DFT results

At the r2SCAN+rVV10 level, La6SbTe3S2 (C2/m) shows a first-neighbor distance r(La–S) of 2.97 Å, a first-neighbor distance r(La–Sb) of 3.12 Å and a first-neighbor distance r(La–Te) of 3.19 Å.
At the r2SCAN level, Sc6Ir5Ge (Immm) shows an Im ε_inter at ħω = 0.5 eV of 124, an Im ε_inter at ħω = 0.75 eV of 99, an Im ε_inter at ħω = 1 eV of 60, an Im ε_inter at ħω = 1.25 eV of 32, an Im ε_inter at ħω = 1.5 eV of 19 and an Im ε_inter at ħω = 2 eV of 11.
At the r2SCAN+rVV10 level, Pnma NdScO3(001) on F-43m BAs(110) shows a work of separation (WoS) of 2.07 J/m^2, a shortest interfacial contact distance of 1.43 Å and an interfacial dipole shift of -2.83 eV.
According to r2SCAN, Sr2RhZn5 (I4mm) has a rhodium 4d occupation number per atom of 8.9, an EF-referenced center of mass of the occupied Rh 4d partial DOS of -2.27 eV, a zinc 3d occupation number per atom of 10 and an EF-referenced center of mass of the occupied Zn 3d partial DOS of -7.37 eV.
According to r2SCAN+rVV10, Ge(SeO3)2 (P-3) has a total magnetic moment per atom of 0.00 μB per atom.
At the r2SCAN level, Nb13Rh3 (Amm2) shows a density of states at the Fermi energy of 0.75 per eV per atom.
At the Boltzmann equation in r2SCAN level, InB3O6 (Ibam) (temperature: 300) shows a direction-averaged lattice contribution to the thermal conductivity at 300 K from Boltzmann transport theory at the r2SCAN level of 4.25 W/m-K, a κ_lat along the lowest-conductivity axis (T = 300 K, r²SCAN) of 3.06 W/m-K, a r2SCAN Boltzmann-transport lattice thermal conductivity anisotropy (highest/lowest direction) at 300 K of 2.07, a ⟨Γ/ω⟩ (phonon BTE, r2SCAN, 300 K) of 3.46 % and a ratio of coherence conductivity κc to total lattice thermal conductivity κL at 300 K (BTE with the r2SCAN functional) of 14.57 %.
According to r2SCAN, CeRhGe (Pnma) has a maximum spin moment within an atomic sphere of 0.79 Bohr magnetons and a ΔE (lowest non-altermagnetic order minus lowest altermagnetic order) of -1.0 meV per magnetic atom.